Computed values

## Cs2NaAl3F12 (R-3m), (0001) surface, outermost layer a half layer of Na, subsurface Cs
r2SCAN results
energy of occupied surface states above the valence band maximum: 0.59 eV
isotropic part of the surface stress tensor (positive for tension): -0.2 N/m

## CuGa3As2Se2 (P-4m2)
HSE06 results
maximum directional lattice thermal conductivity κ_lat at T = 300 K (BTE with HSE06 force constants): 11.57 W/mK

## Zr3SnO8 (P-43m)
the RPA on formation and cohesion (on r²SCAN's orbitals) results
atomisation energy per atom within the random phase approximation (RPA): 6.62 eV per atom

## AlSiO3(OH) phase Egg, at 300 K
r2SCAN results
frequency below which phonons contribute 50% of κL: 135 cm-1
frequency below which phonons contribute 90% of κL: 355 cm-1

## ordered Sn2SbTe0.5Se0.5 (Fmm2)
r²SCAN+rVV10 results
hyperbolic bandwidth: 0.00 eV
mean interband ε″ (800–2500 nm): 46

## Hg2AsI2 (P-1)
r²SCAN+D3(BJ) results
lowest optical phonon frequency at Γ (imaginary shown as negative): 26.64 cm-1

## AuInMoS4 (Pc)
r²SCAN+rVV10 results
heat of formation: -0.59 eV per atom

## Sc4Ga2O (I4/mmm)
r2SCAN results
volume per atom: 18.5 A^3/atom

## Co5Zn2SiB2 (P4/mbm)
r2SCAN results
elastic constant C11: 373 GPa
elastic constant C12: 169 GPa
elastic constant C13: 156 GPa
elastic constant C33: 441 GPa
elastic constant C44: 143 GPa
elastic constant C66: 106 GPa

## CsNdTe2 (R-3m), antimony substitutional on tellurium
r²SCAN+rVV10, against HSE06's band edges results
remark: 4f levels left out
EA − EV of the dopant: 0.73 eV
deepest defect level measured from the nearest band edge: 0.73 eV

## Al3N2As (I-4m2), +1.5% biaxial strain in the (001) plane
LDA results
remark: without LO-TO splitting
highest-frequency Γ mode without LO–TO splitting: 636 cm-1

## V2InC (P63/mmc), (0001) surface
r2SCAN results
E_surf: 1.71 J/m^2

## C4H14N2O10Te2V2 (P-1)
r²SCAN+U+rVV10 and r²SCAN+U results
dimensionless Fröhlich coupling strength for electrons: 7.19
hole Fröhlich coupling constant: 6.58
average energy of the polar longitudinal-optic modes: 56 meV

## NaCl-type tin(II) telluride
r²SCAN+rVV10 results
calculated VBM–CBM gap: 0.00 eV
expt.: band gap 0.18 eV (NaCl type, 300 K)

## YCu4Ga (Cmmm), neutral Cu vacancy (6-fold site), 36-atom cell, from the pure elements
mBEEF results
remark: doubtful: it includes the strain energy of another functional's geometry
defect formation enthalpy ΔHf: 0.93 eV

## WNi3 (P4/mmm)
r2SCAN results
heat of formation: 0.10 eV per atom

## SrMg2Sn2 (I4/mmm), +2.4% uniaxial strain along [110], other dimensions held
vdW-DF-cx results
electronic density of states near the Fermi level (within about 0.2 eV): 0.374 states/eV per atom
strain-induced change in total energy: 3.057 meV atom⁻¹
longitudinal stress in uniaxial tension (+) or compression (−): 1.402 GPa

## BaCaCr2O8 (P-3m1)
r2SCAN results
energy above the convex hull: 41 meV atom⁻¹
cohesive energy: 5.33 eV per atom
crystallographic density Dx: 3.27 g/cm3

## Ca2TiIr4Ge3 (P-4m2)
r2SCAN results
occupation n_4p per Ge atom: 3.1
occupied Ge 4p band centre relative to EF: -4.12 eV

## MgPt5Ag2 (I4/mmm)
r2SCAN results
Drude plasma frequency: 4.44 eV
√⟨v_F²⟩: 3.77 ×10⁵ m/s
bulk resistivity × electron mean free path: 12.6 ×10⁻¹⁶ Ω m²
lowest plasma frequency ωp: 3.32 eV
largest intraband plasma frequency: 4.91 eV
product of bulk resistivity and mean free path (ρ0λ) along the optimal axis: 9.75 ×10⁻¹⁶ Ω m²

## CaNi2Si (Pmmn), on the lattice of BaNi2Si
r²SCAN+rVV10 results
electronic density of states near the Fermi level (within about 0.2 eV): 0.450 states/eV per atom

## Fr2NiO2 (I4/mmm)
r²SCAN+U+rVV10 shifted to the HSE06 gap results
zero-frequency electronic refractive index: 1.83
high-frequency relative permittivity: 3.34
n at 589 nm: 1.87
long-wavelength birefringence: 0.210
optical anisotropy Δn (589 nm): 0.249
Abbe number: 24

## wurtzite gallium(III) nitride, lithium substitutional on gallium neighboring an oxygen substitutional on nitrogen
HSE06 results
total magnetization for charge state q = +1: 2 Bohr magnetons
total magnetization for charge state q = 0: 1 Bohr magnetons
total magnetization for charge state q = -1: 0 Bohr magnetons

## Ba2OSe (Pmn21), barium vacancy defect, site 2a at 0 0.07 0
r²SCAN+rVV10 with HSE06 band edges results
(+2/0) thermodynamic transition level above the valence band edge: 0.34 eV
(+2/0) thermodynamic transition level below the conduction band edge: 2.56 eV
(-1/-2) thermodynamic transition level above the valence band edge: 0.98 eV
(-1/-2) thermodynamic transition level below the conduction band edge: 1.92 eV